Computed values

* ZrTi5O6 [P-6]: PBE unit cell volume 131.7 Å³, number of atoms in the cell 12, volume per atom 10.97 Å³
* NbWSi4 [Amm2]: PET-OMat-S (machine-learned potential) unit cell volume (12 atoms) 173.5 Å³
* K2Mo2O7 [P-1]: r²SCAN+U conventional cell volume (Z = 2) 351.8 Å³
* Mo2NbS8W [Pmm2]: r²SCAN+D3(BJ) volume of the unit cell 218.2 Å³, number of formula units Z 1
* AgBaCoIn2 [I4mm]: SevenNet-0 (machine-learned potential) cell volume (10 atoms) 255.3 Å³, volume per atom 25.53 Å³
* CsCu2Br3 [Cmcm]: r2SCAN unit cell volume (Z = 4) 705.1 Å³, volume per atom 29.38 Å³
* Pt2TiW [Cmmm]: rSCAN volume of the conventional unit cell (8 atoms) 121.7 Å³
* Cu2ZnAl [P-3m1]: PBEsol conventional cell volume (8 atoms) 107.1 Å³